According to HSE06, Ag3PSe4 (I-42m) has a formation energy of -0.2 eV per atom.

According to r2SCAN+rVV10 with HSE06 band edges, Rb2O (111) (Fm-3m)/GeSb2Te4 (0001) (R-3m) has a valence offset (film less substrate) of -0.38 eV.

According to r2SCAN+U, monoclinic Mg2MnTa2O8 (#15) has a gap slope with pressure of -43.3 meV/GPa, a calculated gap slope with log volume of 6.26 eV, a calculated least direct gap slope with log volume of 6.26 eV, a log moment slope with log volume of 0.11 and a hydrostatic bulk modulus of 145 GPa.

At the r2SCAN level, CuPt-ordered Ga0.5Al0.5As (at 2 GPa) shows a lattice constant a of 3.978 Å, a lattice constant c of 19.48 Å, a density of 4.600 g/cm³, a mean distance to the nearest neighbour of 2.435 Å, a shortest distance from Ga to its first shell of neighbours of 2.437 Å and a longest distance from Ga to its first shell of neighbours of 2.438 Å.

At the r2SCAN+rVV10 shifted to the HSE06 gap level, monoclinic Rb2CeP2S7 (#5) shows a refractive index at 589 nm (at 26° from c) of 1.93, a refractive index at 589 nm (along b) of 2.01 and a refractive index at 589 nm (at 16° from a) of 2.04.

At the HSE06 level, hexagonal TaZn3 (#187) (on the lattice of TaAu3) shows a density of states within about 0.2 eV of the Fermi level of 0.431 states/eV per atom and a mean Fermi velocity of 5.805 10⁵ m/s.

According to r2SCAN+U+rVV10, tetragonal CsRb2CoCl5 (#140) has a volume of 30 Å³ per atom.

At the r2SCAN level, CaPtAl6 (P4/mmm) shows a mean interband ε2 from 800 to 2500 nm of 28.